DFT results

Q: What does r2SCAN meta-GGA give for tetragonal MgAg6Ge (magnesium silver germanide) (P4/mmm)?
A: The intraband plasma frequency is 6.80 eV, the r.m.s. Fermi speed is 9.89 ×10⁵ m/s, the figure of merit ρ_0λ is 11.0 ×10⁻¹⁶ Ω m², the plasma frequency along the direction where it is lowest is 6.59 eV, the maximum Drude plasma frequency is 7.20 eV and the best-axis ρλ is 10.1 ×10⁻¹⁶ Ω m².

Task: estimate the r2SCAN meta-GGA result for tetragonal La-Sc-Zn compound La3ScZn4 (P4/mmm).
Answer: intraband plasma frequency 3.18 eV, r.m.s. Fermi speed 3.04 ×10⁵ m/s, figure of merit ρ_0λ 17.1 ×10⁻¹⁶ Ω m², plasma frequency along the direction where it is lowest 1.78 eV, maximum Drude plasma frequency 3.69 eV and best-axis ρλ 13.2 ×10⁻¹⁶ Ω m²

Task: estimate the r²SCAN+rVV10 result for RuIrBi6 (C2/m).
Answer: intraband plasma frequency 2.25 eV, r.m.s. Fermi speed 2.38 ×10⁵ m/s, figure of merit ρ_0λ 27.1 ×10⁻¹⁶ Ω m², plasma frequency along the direction where it is lowest 2.20 eV, maximum Drude plasma frequency 2.34 eV and best-axis ρλ 25.1 ×10⁻¹⁶ Ω m²

Q: What does r2SCAN meta-GGA give for monoclinic Pd3AuB (palladium gold boride) (C2/m)?
A: The intraband plasma frequency is 5.88 eV, the r.m.s. Fermi speed is 7.78 ×10⁵ m/s, the figure of merit ρ_0λ is 11.7 ×10⁻¹⁶ Ω m², the plasma frequency along the direction where it is lowest is 5.43 eV, the maximum Drude plasma frequency is 6.30 eV and the best-axis ρλ is 10.5 ×10⁻¹⁶ Ω m².

Task: estimate the r²SCAN+U result for orthorhombic LaNiO3 (lanthanum nickel oxide) (Pnma).
Answer: intraband plasma frequency 2.86 eV, r.m.s. Fermi speed 5.31 ×10⁵ m/s, figure of merit ρ_0λ 34.4 ×10⁻¹⁶ Ω m², plasma frequency along the direction where it is lowest 2.72 eV, maximum Drude plasma frequency 2.97 eV and best-axis ρλ 32.6 ×10⁻¹⁶ Ω m²

Q: What does r2SCAN meta-GGA give for tetragonal Au5GeSb4 (I4/mmm)?
A: The intraband plasma frequency is 8.78 eV, the r.m.s. Fermi speed is 12.1 ×10⁵ m/s, the figure of merit ρ_0λ is 8.05 ×10⁻¹⁶ Ω m², the plasma frequency along the direction where it is lowest is 8.04 eV, the maximum Drude plasma frequency is 9.13 eV and the best-axis ρλ is 7.46 ×10⁻¹⁶ Ω m².

Task: estimate the r2SCAN meta-GGA result for monoclinic FeTi4S8 (iron titanium sulfide) (C2/m).
Answer: intraband plasma frequency 1.88 eV, r.m.s. Fermi speed 2.35 ×10⁵ m/s, figure of merit ρ_0λ 35.1 ×10⁻¹⁶ Ω m², plasma frequency along the direction where it is lowest 1.48 eV, maximum Drude plasma frequency 2.14 eV and best-axis ρλ 27.7 ×10⁻¹⁶ Ω m²

Task: estimate the r2SCAN meta-GGA result for cubic Y2Pd21Si6 (yttrium palladium silicide) (Fm-3m).
Answer: intraband plasma frequency 2.78 eV, r.m.s. Fermi speed 2.94 ×10⁵ m/s and figure of merit ρ_0λ 21.8 ×10⁻¹⁶ Ω m²

Task: estimate the r2SCAN meta-GGA result for YPdIn5 (P4/mmm).
Answer: intraband plasma frequency 5.62 eV, r.m.s. Fermi speed 8.74 ×10⁵ m/s, figure of merit ρ_0λ 14.2 ×10⁻¹⁶ Ω m², plasma frequency along the direction where it is lowest 4.17 eV, maximum Drude plasma frequency 6.22 eV and best-axis ρλ 11.8 ×10⁻¹⁶ Ω m²

Task: estimate the r2SCAN meta-GGA result for cubic Hf-Ni-Ga compound Hf6Ni7Ga16 (Fm-3m).
Answer: intraband plasma frequency 2.69 eV, r.m.s. Fermi speed 3.56 ×10⁵ m/s and figure of merit ρ_0λ 28.8 ×10⁻¹⁶ Ω m²

Task: estimate the r2SCAN meta-GGA result for orthorhombic Mg-Pd-Pt compound Mg2Pd5Pt (Pbam).
Answer: intraband plasma frequency 4.92 eV, r.m.s. Fermi speed 4.05 ×10⁵ m/s, figure of merit ρ_0λ 10.0 ×10⁻¹⁶ Ω m², plasma frequency along the direction where it is lowest 4.62 eV, maximum Drude plasma frequency 5.08 eV and best-axis ρλ 9.23 ×10⁻¹⁶ Ω m²

Q: What does r2SCAN meta-GGA give for Ho4PdGa12 (Im-3m)?
A: The intraband plasma frequency is 3.49 eV, the r.m.s. Fermi speed is 6.47 ×10⁵ m/s and the figure of merit ρ_0λ is 28.4 ×10⁻¹⁶ Ω m².

Q: What does r2SCAN meta-GGA give for Zr5NbMn6 (Immm)?
A: The intraband plasma frequency is 3.15 eV, the r.m.s. Fermi speed is 2.90 ×10⁵ m/s, the figure of merit ρ_0λ is 16.3 ×10⁻¹⁶ Ω m², the plasma frequency along the direction where it is lowest is 2.54 eV, the maximum Drude plasma frequency is 3.65 eV and the best-axis ρλ is 12.4 ×10⁻¹⁶ Ω m².

Q: What does r2SCAN meta-GGA give for rhombohedral BaPd12Ge6 (barium palladium germanide) (R-3m)?
A: The intraband plasma frequency is 3.15 eV, the r.m.s. Fermi speed is 3.77 ×10⁵ m/s, the figure of merit ρ_0λ is 20.5 ×10⁻¹⁶ Ω m², the plasma frequency along the direction where it is lowest is 2.91 eV, the maximum Drude plasma frequency is 3.57 eV and the best-axis ρλ is 16.4 ×10⁻¹⁶ Ω m².

Q: What does r2SCAN meta-GGA give for orthorhombic Y-Cu-Ag compound Y2CuAg (Amm2)?
A: The intraband plasma frequency is 3.68 eV, the r.m.s. Fermi speed is 3.70 ×10⁵ m/s, the figure of merit ρ_0λ is 14.4 ×10⁻¹⁶ Ω m², the plasma frequency along the direction where it is lowest is 3.41 eV, the maximum Drude plasma frequency is 3.90 eV and the best-axis ρλ is 12.5 ×10⁻¹⁶ Ω m².

Q: What does r2SCAN meta-GGA give for orthorhombic TiMoB4 (titanium molybdenum boride) (Immm)?
A: The intraband plasma frequency is 6.29 eV, the r.m.s. Fermi speed is 6.59 ×10⁵ m/s, the figure of merit ρ_0λ is 8.46 ×10⁻¹⁶ Ω m², the plasma frequency along the direction where it is lowest is 5.57 eV, the maximum Drude plasma frequency is 6.71 eV and the best-axis ρλ is 7.24 ×10⁻¹⁶ Ω m².